formula, space group, theory, result
Ag2CdSiSe4, I-42m, r²SCAN+rVV10, shear elastic modulus 13 GPa; Young's modulus E 36 GPa
Li3Ni2O6Os, "C2/m, monoclinic", r²SCAN+U, shear elastic modulus 66.7 GPa; Young's modulus E 170 GPa; Poisson ratio (ν) 0.27; density 6.42 g/cm³; modulus of hydrostatic compression 122 GPa; AU 0.70